Calculated properties

Formula  Symmetry  Case  Theory  Result
YCu3BeS4  Pc  -  GGA-PBE  ρ_calc 4.36 g/cm3; energy relative to the most stable decomposition products 71 meV atom⁻¹; atomisation energy per atom 4.25 eV per atom
α-LiAlO2  R-3m  +3.38% shear strain between [0001] and [1-100]  GGA-PBEsol  ⟨d_NN⟩ 1.944 Å; shortest bond length from Li to its first coordination sphere 2.048 Å; d_max from Li to its first coordination shell 2.132 Å
NbWSi4  P4/mmm  -  r²SCAN  ΔE_f -0.37 eV per atom
LaCuP2  P4/nmm  -  r2SCAN+rVV10  ρ_calc 5.84 g/cm3; energy relative to the most stable decomposition products 38 meV atom⁻¹; atomisation energy per atom 4.87 eV per atom; D(E_F) 0.25 per eV per atom
Janus SnSeS  P3m1  -  r2SCAN+rVV10 with independent particles and HSE06's gap, at 589 nm  birefringence at 589 nm (if below the direct band gap) 0.092; n at 589 nm (for ħω < direct E_g) 3.27
cesium oxotetrafluorovanadate(V)  P4  -  r2SCAN+rVV10  net magnetic moment μ 0.00 μB/atom
AgZn7  Fm-3m  -  r²SCAN  atomic volume 14.6 Å^3/atom
WOsSiB  Cmcm  -  r²SCAN  maximum local magnetic moment 0.31 μ_B; μ_0M_s 0.00 T; absolute DOS spin polarization at E_F 0.0 %; ferromagnetic stabilization energy relative to the lowest competing magnetic order -5 meV per magnetic atom
Ru2CuAl  Fm-3m  -  PET-MAD-S 1.6 (machine-learned potential)  lowest ω_opt(Γ) (< 0 if imaginary) 138.8 cm-1
CrFeNi2  P42/mmc  -  r²SCAN  net magnetic moment μ 0.20 μB/atom
Rb2ZnSnTe4  Fddd  -  r2SCAN+rVV10  theoretical bandgap 1.01 eV
tribasic sodium phosphate  P2_13  -  r²SCAN  optical permittivity ε_opt 2.29; lowest optic-mode frequency ω_opt,min -88 cm-1; maximum zone-center phonon frequency with LO-TO splitting 1136 cm-1
GeReO4  I41md  -  HSE  theoretical smallest direct band-gap energy E_g,dir 1.63 eV
ScPtZn  P63/mmc  -  r²SCAN  ρ_calc 10.06 g/cm3; atomisation energy per atom 4.64 eV per atom; D(E_F) 0.689 per eV per atom
PaScTc2  Fm-3m  -  r²SCAN  ρ_calc 10.67 g/cm3; atomisation energy per atom 6.09 eV per atom; D(E_F) 0.65 per eV per atom
K3SbO4  I-42m  -  r²SCAN  net magnetic moment μ 0.00 μB/atom